Formula  Symmetry  Functional  Result  experiment
SrAlNbO5  C2/c  r2SCAN  effective mass of holes at 9° to the a-axis 1.9 m_0; hole effective mass mh* at 9° from the (001) normal 2.8 m_0; b-axis hole mass mh,b 8.0 m_0  -
Ba2ReO5(OH)  Cm  r2SCAN  b-axis hole mass mh,b 3.5 m_0; hole effective mass mh* at 2° from the (001) normal 3.7 m_0; effective mass of holes at 2° to the a-axis 20 m_0  -
C6H10N4O6  C2/c  r2SCAN+rVV10  hole effective mass mh* at 7° from the (001) normal 4.3 m_0; b-axis hole mass mh,b 20 m_0  -
Na2Ba3Cr4F20  P2_1/c  r2SCAN+U  valence-band hole effective mass at an angle of 3° to c 25 m_0  -
α-SnS  -  r2SCAN+rVV10  b-axis hole mass mh,b 0.15 m_0; mh* along a 0.25 m_0; effective hole mass along the crystallographic c axis 1.0 m_0  hole mass 0.2 m_e (orthorhombic, single crystal, in the basal plane, infrared free-carrier reflection), hole mass 0.95 m_e (orthorhombic, density-of-states)
C12H8O14Sr2  P-1  r2SCAN+rVV10  effective mass of holes in a direction inclined at 2° to [011] 1.2 m_0; mh* (⊥ bc plane) 3.2 m_0; effective mass of holes in a direction inclined at 3° to [01−1] 16 m_0  -
CsRbPdI4  Pmmm  r2SCAN+rVV10  b-axis hole mass mh,b 0.65 m_0; effective hole mass along the crystallographic c axis 0.78 m_0; mh* along a 6.7 m_0  -
Ba2CrNbS6  C2/m  r2SCAN  b-axis hole mass mh,b 0.74 m_0; effective mass of holes in a direction inclined at 5° to [10−1] 1.5 m_0; effective mass of holes in a direction inclined at 2° to [101] 4.5 m_0  -
C17H14ClNO  P21  r2SCAN+rVV10  mh* along a 1.5 m_0  -
KLi2LaBr6  R3  r2SCAN+rVV10  effective hole mass parallel to the ab plane 7.9 m_0; effective hole mass along the crystallographic c axis 3.7 m_0  -
Rb2Pd3Se4  Fmmm  r2SCAN+rVV10  b-axis hole mass mh,b 1.1 m_0; effective hole mass along the crystallographic c axis 1.3 m_0; mh* along a 4.3 m_0  -
Cd(SeH)Br  C2/m  r2SCAN+rVV10  b-axis hole mass mh,b 0.34 m_0; valence-band hole effective mass at an angle of 12° to c 1.9 m_0; mh* (12° from a*) 3.1 m_0  -
La2BiCuSe5  Cmc2_1  r2SCAN+rVV10  mh* along a 0.49 m_0; effective hole mass along the crystallographic c axis 1.1 m_0; b-axis hole mass mh,b 21 m_0  -
Ba6Y2Al4O15  P2/c  r2SCAN  valence-band hole effective mass at an angle of 3° to c 2.8 m_0; mh* (3° from a*) 4.5 m_0; b-axis hole mass mh,b 18 m_0  -
andrémeyerite (BaFe2Si2O7)  -  r2SCAN+U  effective hole mass along the crystallographic c axis 2.0 m_0  -
Cs2KFeOF5  I4mm  r2SCAN+U  effective hole mass parallel to the ab plane 33 m_0  -